Calculated properties

| Formula | Symmetry | Theory | Conventional cell volume (20 atoms) [Å³] | Volume per atom [Å³] |
|---|---|---|---|---|
| tetragonal In5SbAs4 | I4/mmm | PET-OMAD-S (machine-learned potential) | 472.9 | 23.64 |